Computed values

La₂Au₄ZnAl₃ [P4̄m2] / DFT (r2SCAN) / quadrupole coupling size (Zn) 2.72 MHz / highest NQR line (Zn) 0.817 MHz
LaYGa₂Al₂ [P3̄m1] / DFT (r2SCAN) / quadrupole coupling size (Al) 1.47 MHz / highest NQR line (Al) 0.442 MHz
MgNiMnO(PO₄)₂ [Pnma] / r2SCAN+U / quadrupole coupling size (Ni) 12.2 MHz / highest NQR line (Ni) 6.45 MHz / field gradient Vzz (Mn) -5.05 ×10²¹ V/m² / field gradient's asymmetry (Mn) 0.82 / quadrupole coupling size (Mn) 40.3 MHz / highest NQR line (Mn) 11.0 MHz
ZrNiP [P6̄m2] / DFT (r2SCAN) / quadrupole coupling size (Ni) 2.42 MHz / highest NQR line (Ni) 1.21 MHz / field gradient Vzz (P) 0.71 ×10²¹ V/m² / field gradient's asymmetry (P) 0.00
Ba2CeCu2Se5 [C2/m] / r2SCAN+rVV10 / quadrupole coupling size (Cu) 7.14 MHz / highest NQR line (Cu) 3.57 MHz
PdGe₂Te₄ [R3̄m] / r2SCAN+rVV10 / quadrupole coupling size (Ge) 11.7 MHz / highest NQR line (Ge) 1.96 MHz
moskvinite-(Y) (KNa₂YSi₆O₁₅) / DFT (r2SCAN) / quadrupole coupling size (Na) 2.86 MHz / highest NQR line (Na) 1.55 MHz / field gradient Vzz (Y) 3.31 ×10²¹ V/m² / field gradient's asymmetry (Y) 0.46
Ti₄NbRu [C2/m] / DFT (r2SCAN) / quadrupole coupling size (Ru) 56.3 MHz / highest NQR line (Ru) 16.0 MHz
RbBe₂UCl₈ [R3̄] / r2SCAN+U / quadrupole coupling size (Be) 0.485 MHz / highest NQR line (Be) 0.243 MHz
KHSO5·H2O [C2/c] / r2SCAN+rVV10 / quadrupole coupling size (S) 10.2 MHz / highest NQR line (S) 5.12 MHz
Mg₂IrAl [P6₃/mmc] / DFT (r2SCAN) / quadrupole coupling size (Al) 18.8 MHz / highest NQR line (Al) 5.65 MHz
Sr₂Cu₂S₃ [C2/m] / DFT (r2SCAN) / quadrupole coupling size (Cu) 12.4 MHz / highest NQR line (Cu) 6.21 MHz
SrMgAu₂Ge [Imm2] / DFT (r2SCAN) / quadrupole coupling size (Mg) 1.98 MHz / highest NQR line (Mg) 0.550 MHz / field gradient Vzz (Ge) -10.6 ×10²¹ V/m² / field gradient's asymmetry (Ge) 0.25 / quadrupole coupling size (Ge) 50.5 MHz / highest NQR line (Ge) 8.37 MHz
Na2Ca4ZrNbSi4O17F [P21] / DFT (r2SCAN) / quadrupole coupling size (Nb) 53.7 MHz / highest NQR line (Nb) 8.77 MHz / field gradient Vzz (F) 1.00 ×10²¹ V/m² / field gradient's asymmetry (F) 0.45
SrAuZn [Pnma] / DFT (r2SCAN) / quadrupole coupling size (Zn) 8.73 MHz / highest NQR line (Zn) 2.61 MHz
SrPtCu2 [Pmmn] / DFT (r2SCAN) / quadrupole coupling size (Cu) 32.9 MHz / highest NQR line (Cu) 16.4 MHz